According to DFT (PBE), Eu₄H₂O₃ [P3̄m1] has a total magnetic moment per formula unit of 27.96 μ_B.
At the DFT (PBE) level, MoMnB₂ [I4̄m2] (remark: another spin order may be lower) shows a total magnetic moment per formula unit of 1.76 μ_B.